quartz-type BPO4 [P3121]
functional: DFT (r2SCAN)
net moment per formula unit: 0.00 μB

VCr3Al2 [P4mm]
functional: DFT (r2SCAN)
net moment per formula unit: 0.39 μB

CoNi2Ir [P4/mmm]
functional: DFT-PBEsol
remark: another spin order may be lower
net moment per formula unit: 3.80 μB

FeNbAs2Cl2 [P-6m2]
functional: DFT (LDA)
net moment per formula unit: 0.00 μB

olivine cobalt orthosilicate
functional: r2SCAN+U
net moment per formula unit: 0.00 μB

Zr5CN4 [Cmcm]
functional: DFT (r2SCAN)
net moment per formula unit: 0.00 μB

cesium phosphate [Pmmn]
functional: DFT (r2SCAN)
net moment per formula unit: 0.00 μB

HgReCl6 [P-31c]
functional: r2SCAN+rVV10
net moment per formula unit: 0.00 μB

CsAgO [I4/mmm]
functional: DFT (r2SCAN)
net moment per formula unit: 0.00 μB

V2MoSe2Te4 [P3m1]
functional: PBEsol+SOC
remark: another spin order may be lower
net moment per formula unit: 1.79 μB

ThMnGe [P4/nmm]
functional: DFT (r2SCAN)
net moment per formula unit: 0.00 μB

Sc3SnB [Pm-3m]
functional: DFT (r2SCAN)
net moment per formula unit: 0.00 μB

Sr3O(CO4) [I4/mcm]
functional: DFT (r2SCAN)
net moment per formula unit: 0.00 μB

Rb2CaCoF6 [P4/mmm]
functional: PBE+U
net moment per formula unit: 0.00 μB

Ni8GeSi7 [P-1]
functional: DFT (r2SCAN)
net moment per formula unit: 0.00 μB

LiBa2LuSi2 [Pccm]
functional: r2SCAN+rVV10
net moment per formula unit: 0.00 μB

CuNi2Co3 [P4/mmm]
functional: hybrid DFT (HSE06)
net moment per formula unit: 7.51 μB

KBa2Ta3O10 [Amm2]
functional: DFT (r2SCAN)
net moment per formula unit: 0.00 μB

ZnMnO3 [R3c]
functional: DFT (r2SCAN)
net moment per formula unit: 0.00 μB

TiAg [Fd-3m]
functional: SCAN
remark: another spin order may be lower
net moment per formula unit: 1.82 μB

Mn2TeSe [R-3m]
functional: DFT (LDA)
net moment per formula unit: 0.00 μB

MnTa12Mo11O48 [Fmmm]
functional: r2SCAN+U
remark: the magnetic order is undecided
net moment per formula unit: 1.00 μB

PbHfCl6 [P-31c]
functional: r2SCAN+rVV10
net moment per formula unit: 0.00 μB

cobalt dioxide [Pnma]
functional: r2SCAN+rVV10
net moment per formula unit: 0.00 μB

BC2N [P-6m2]
functional: r2SCAN+rVV10
net moment per formula unit: 0.00 μB

ZrV2B6 [P6/mmm]
functional: DFT (r2SCAN)
net moment per formula unit: 0.00 μB

MnScInTe3 [Pnma]
functional: r2SCAN+rVV10
net moment per formula unit: 0.00 μB

Mn2SiO5 [Cmc21]
functional: DFT (r2SCAN)
remark: another spin order may be lower
net moment per formula unit: 8.0 μB

LiAgGa2O4 [Pc]
functional: DFT (r2SCAN)
net moment per formula unit: 0.00 μB

LuFe4Si2 [Cmmm]
functional: DFT (r2SCAN)
net moment per formula unit: 8.93 μB

Bi2PoTe2 [R-3m]
functional: rev-vdW-DF2
net moment per formula unit: 0.00 μB

Li2PuF6 [P-31m]
functional: r2SCAN+U
net moment per formula unit: 4.00 μB